Simulation summary

Formula; Method; VBM of the film relative to the substrate [eV]; CBM of the film relative to the substrate [eV]
Pnma YF3 (010)/F-43m GaSb (110) junction; r2SCAN+rVV10 with HSE06 band edges; -6.25; 3.45
Fm-3m LiF (100)/I4_1/amd TaBO4 (110) junction; r2SCAN+rVV10 with HSE06 band edges; -1.98; 4.58